Simulation summary

CdBeZn2S4 (P3m1), on the lattice of MgBeZn2S4 by PET-OMat-S (machine-learned potential) (remark: without LO-TO splitting) -> highest Γ-point phonon frequency 595 cm-1